[r2SCAN] Na3WO3F3 (space group R3): lattice constant a = 5.591 Å, lattice constant c = 14.60 Å, density = 4.509 g/cm³, mean distance to the nearest neighbour = 2.026 Å, shortest distance from W to its first shell of neighbours = 1.771 Å, longest distance from W to its first shell of neighbours = 1.771 Å
[HSE06] yttrium pyrogermanate (space group C2/m): lattice constant a = 6.975 Å, lattice constant b = 9.157 Å, lattice constant c = 4.963 Å, density = 4.665 g/cm³, mean distance to the nearest neighbour = 1.836 Å, β of the conventional cell = 102.3 °
[r2SCAN+D3(BJ)] SiS2F5 (space group C2/m) (remark: doubtful): lattice constant a = 12.35 Å, lattice constant c = 5.425 Å
[r2SCAN] Ca2LaInN (space group P4/mmm): lattice constant a = 4.989 Å, lattice constant c = 5.040 Å, density = 4.606 g/cm³, mean distance to the nearest neighbour = 2.706 Å
[r2SCAN] La3Sc3As2S (space group Cm) (remark: doubtful: the cells may differ in a second way, such as a distortion that only some of them made, so their differences needn't come from the stated change): lattice constant a = 11.59 Å, lattice constant c = 10.08 Å
[r2SCAN] Ti2Co4GaAl intermetallic (space group P4/mmm), Al-site Sn (SnAl), site fraction 1/4: lattice constant a = 4.123 Å, lattice constant c = 5.830 Å, mean distance from the doped site to its 8 nearest neighbours = 2.585 Å, change in volume per atom = 1.808 %
[r2SCAN] La8PtPd5 intermetallic (space group I-4): lattice constant a = 9.183 Å, lattice constant c = 9.200 Å
[r2SCAN] yttrium tungsten nitride (YWN3) (space group Pm), N-site S (SN) (site 2 of 3), site fraction 1/21: lattice constant a = 3.958 Å, lattice constant b = 3.669 Å, lattice constant c = 5.876 Å, mean distance from the doped site to its nearest neighbour = 2.299 Å, change in volume per atom = -1.599 %
[r2SCAN+rVV10] Ge3S2Te4 (space group P3m1), at 1 GPa: lattice constant a = 3.647 Å, lattice constant c = 19.15 Å, density = 5.964 g/cm³, mean distance to the nearest neighbour = 2.651 Å, shortest distance from Ge to its first shell of neighbours = 2.483 Å, longest distance from Ge to its first shell of neighbours = 2.782 Å
[r2SCAN] spinel ZnGa2O4 (space group Fd-3m): lattice constant a = 8.328 Å, density = 6.183 g/cm³, mean distance to the nearest neighbour = 1.976 Å, mean distance from Ga to its 6 nearest neighbours = 1.990 Å [experiment: a = 8.328 Å (spinel), density 6.1544 g/cm³]
[r2SCAN] Au2ZnAt4 (space group P-42m): lattice constant a = 6.590 Å, lattice constant c = 6.142 Å
[PBEsol] MnAg2 intermetallic (space group C2/m), (010) biaxial strain, ε = +0.5%: lattice constant a = 9.044 Å, lattice constant b = 3.901 Å, lattice constant c = 5.687 Å, density = 9.447 g/cm³, mean distance to the nearest neighbour = 2.763 Å, shortest distance from Ag to its first shell of neighbours = 2.785 Å